Crystal & Space group & Method & Spectral reflectance R(λ) at 450 nm [%] & Spectral reflectance R(λ) at 550 nm [%] & Spectral reflectance R(λ) at 633 nm [%] & Spectral reflectance R(λ) at 650 nm [%] \\
\hline
trigonal BiCoPtO₆ & #163 & r²SCAN+U & 21 & 16 & 15 & 17 \\
Ag2GaSn & P21/m & r2SCAN & 71 & 74 & 76 & 76 \\
tetragonal BaAg₂SnGe & #107 & r2SCAN & 48 & 43 & 43 & 42 \\
hexagonal YNi₃Ga₂ & #189 & r2SCAN & 48 & 54 & 54 & 54 \\
cubic Sc₂NiAu & #225 & r2SCAN & 37 & 40 & 40 & 40 \\
La2RuPdN & P4/mmm & r2SCAN & 42 & 53 & 57 & 58 \\
hexagonal Ti₃Se₃S & #176 & r2SCAN & 28 & 37 & 34 & 35 \\
La2Pt2Bi & P4/mbm & r²SCAN+rVV10 & 49 & 45 & 49 & 51 \\